Simulation summary

Within r2SCAN with HSE06's shift, a-Ga0.63Sn0.37O1.69 (remark: a learned potential made the glass) is found to have a n at 633 nm of 1.985.